Simulation summary

formula & space group & system & functional & energy measured from that of the Amm2 ordering with an unlike-pair fraction of 38% [meV/atom] \\
\hline
ordered AlP0.625As0.375 & Amm2 & Amm2-ordered, unlike-pair fraction 54% & PBEsol & 0.324 \\